## Si2H2Cl4 [P21/c], at 6 GPa
hybrid DFT (HSE06) results
calculated minimum vertical band gap: 5.540 eV

## triclinic C14H14N4O6 [No. 2], uniaxial ε_[010] = +2.4%, ε⊥ = 0
RS-DDH results
calculated minimum vertical band gap: 5.135 eV

## rhombohedral In7P4As3 [No. 160], R3m atomic arrangement with 29% mixed pairs
revPBE0 results
calculated minimum vertical band gap: 1.522 eV

## monoclinic ScYSe3 [No. 11], with the lattice vectors of ScBiSe3
TASK results
calculated minimum vertical band gap: 2.079 eV

## rhombohedral NaCdI3 [No. 148]
DFT (r2SCAN) results
calculated minimum vertical band gap: 3.007 eV

## monoclinic Mg2Zn2STe2Se [No. 6], with the lattice vectors of Cd2Zn2STe2Se
TPSSh results
calculated minimum vertical band gap: 1.673 eV

## rhombohedral Ge2Bi2S2Te3 [No. 160], ε_biax = -1.6% in the (0001) plane
rev-vdW-DF2 results
calculated minimum vertical band gap: 0.791 eV

## Cd3Mg2Se5 [Imm2]
r2SCAN0 results
calculated minimum vertical band gap: 3.096 eV

## cubic CaSiO3 perovskite [Pm-3m], -1% uniaxial strain along [001]
WC results
calculated minimum vertical band gap: 5.080 eV

## monoclinic Si [No. 11], (100)-oriented surface, film thickness: 14.2 Å, termination: H
HISS results
calculated minimum vertical band gap: 1.825 eV
measured: bulk Si (Fd-3m): smallest direct gap 3.4 eV (300 K)

## orthorhombic Pb2Zn2S3Te [No. 38]
HSE12 results
calculated minimum vertical band gap: 2.072 eV

## monoclinic In2GeTe6 [No. 15], (100)-oriented surface, 12.4 Å slab
hybrid DFT (HSE06) results
calculated minimum vertical band gap: 0.578 eV

## monoclinic Sr6SSe3Te2 [No. 12], with the lattice vectors of Ba6SSe3Te2
hybrid DFT (HSE06) results
calculated minimum vertical band gap: 2.901 eV

## triclinic C14H4Br10 [No. 2], at p = 1 GPa
HSE06+D3 results
calculated minimum vertical band gap: 3.738 eV
orientationally averaged effective hole mass (harmonic average): 1.866 m₀

## BaTiO3 [Amm2]
revTPSS results
calculated minimum vertical band gap: 1.998 eV
measured: BaTiO3 (P4mm): smallest direct gap 3.05 eV (298 K, optical absorption)

## LiTl2GaF6 [P-3m1], (11-20) surface, 5.9 Å film
HSEsol results
calculated minimum vertical band gap: 5.934 eV

## ilmenite-type MgSiO3, ε_[0001] = +4.5%, uniaxial
N12-SX results
calculated minimum vertical band gap: 8.276 eV
measured: unstrained MgSiO3 (enstatite, Pbca): band gap 8.8 eV (300 K, normal-incidence specular reflectance)

## AlS2 [P-1]
HSE12s results
calculated minimum vertical band gap: 2.634 eV

## rhombohedral ordered Mg0.5Zn0.5S [No. 160]
hybrid DFT (HSE06) results
calculated minimum vertical band gap: 3.658 eV

## In4AlP2Sb3 [Cm], (010) surface, 4.4 Å film
DFT-PBEsol results
calculated minimum vertical band gap: 1.384 eV

## SbSeBr [P63mc]
HSE06+D3(BJ) results
calculated minimum vertical band gap: 1.279 eV

## orthorhombic Rb2CuAgHfTe4 [No. 21], at p = 2 GPa
BLYP results
calculated minimum vertical band gap: 1.637 eV

## In2Al3P5 [R3m], +2% biaxial strain in the (0001) plane, other dimensions held
TPSS results
calculated minimum vertical band gap: 1.640 eV

## C7H7N5O2S [P-1], at 3 GPa
HSEsol results
calculated minimum vertical band gap: 4.594 eV

## tetragonal ordered GaP0.5Sb0.5 [No. 122]
HISS results
calculated minimum vertical band gap: 1.960 eV

## rhombohedral UO2F2 [No. 166], 2D form, 4 monolayers
HISS results
calculated minimum vertical band gap: 6.433 eV
orientationally averaged effective hole mass (harmonic average): 5.687 m₀

## orthorhombic Ca2ZnAsSb [No. 36]
HISS+SOC results
calculated minimum vertical band gap: 1.271 eV

## hexagonal LiCdAs [No. 186]
hybrid DFT (HSE06) results
calculated minimum vertical band gap: 0.444 eV

## tetragonal MgHgZn2Te4 [No. 115]
DD-r2SCANH results
calculated minimum vertical band gap: 1.857 eV

## cubic ordered CdTe0.75Se0.25 [No. 215], +1.6% (001) biaxial strain, out-of-plane dimension fixed
DFT (r2SCAN) results
calculated minimum vertical band gap: 0.898 eV

## trigonal BaCa2Br6 [No. 162]
DFT-PBEsol results
calculated minimum vertical band gap: 4.698 eV

## C3H9ClSi [P21/m], at 2 GPa
r2SCAN+D3(BJ) results
calculated minimum vertical band gap: 6.792 eV